Computed values

MgFeV(P2O7)2 in P1 / r2SCAN+U / energy of formation: -2.49 eV/atom
BaMgO2 in Cmcm / PBEsol / energy of formation: -2.61 eV/atom
TiAlSi (titanium aluminum silicide) in Cmcm / HSE06 / energy of formation: -0.54 eV/atom
LaFe2Ge2 (lanthanum iron germanide) in I4/mmm / r2SCAN / energy of formation: -0.44 eV/atom
Ti2O3 in C2 / r2SCAN+U / energy of formation: -3.14 eV/atom; vs experimental value: Ti2O3 (R-3c): formation enthalpy -3.1435 eV/atom
Sc4In2O in I4/mmm / r2SCAN / energy of formation: -1.28 eV/atom
NiPtSe2Br2 in P-3m1 / r2SCAN+rVV10 / energy of formation: -0.56 eV/atom
Y2Pd3Au2 in C2/m / r2SCAN / energy of formation: -0.86 eV/atom
CaMgCuGe2 (calcium magnesium copper germanide) in I-4m2 / r2SCAN / energy of formation: -0.44 eV/atom
Pd2AgSi4 (palladium silver silicide) in R-3m / r2SCAN / energy of formation: -0.07 eV/atom
Pt2Se3S in P-3m1 / r2SCAN+rVV10 / energy of formation: -0.44 eV/atom
Na2SrSn3O8 (sodium strontium tin oxide) in R3m / r2SCAN / energy of formation: -2.03 eV/atom
MgCdHg4Te6 (magnesium cadmium mercury telluride) in P3m1 / LDA / energy of formation: -0.29 eV/atom
Cd2SnPbGe2P2As2 in P1 / PBEsol / energy of formation: 0.02 eV/atom
AuBPAs in Pmm2 / MS-PBEl / energy of formation: -0.08 eV/atom
TbCuAs2 (terbium copper arsenide) in P4/nmm / r2SCAN / energy of formation: -0.95 eV/atom